HSEsol gives trigonal Ga<sub>5</sub>Al<sub>3</sub>TeSe<sub>7</sub> in No. 156 a calculated minimum direct energy gap of 1.240 eV. r2SCAN with HSE06 band edges predicts that Li incorporated on the Hg sublattice in monoclinic HgCdO<sub>2</sub> in No. 12 (at the chemical potentials of the host's decomposition phases) (remark: The perfect crystal gains by a distortion that a defect or a carrier set off in another calculation, so it is probably unstable at 0 K, and these numbers are for the undistorted form) has a charge-state +2 formation energy (E<sub>F</sub> at the VB maximum) of 0.79 eV and a charge-state -1 formation energy (E<sub>F</sub> at the VB maximum) of 2.99 eV.